r2SCAN+U gives Bi₂MnFeO₆ [P1] a mh* (2° from c*) of 0.68 m_0, a hole effective mass mh* at 21° from [100] of 6.2 m_0 and a mh* (21° from b) of 9.9 m_0.

r²SCAN predicts that CaPdF6 [P-31c] has a mh (∥ ab) of 14 m_0 and a hole effective mass along c of 2.8 m_0.

r2SCAN+rVV10 gives wurtz-kesterite Ag₂CdSnS₄ a hole eff. mass (b direction) of 1.0 m_0, a mh* (5° from c*) of 1.4 m_0 and a hole effective mass mh* at 5° from [100] of 1.6 m_0.

r2SCAN+rVV10 predicts that Pb₂HgI₄ [R-3m] has a mh (∥ ab) of 0.95 m_0 and a hole effective mass along c of 1.5 m_0.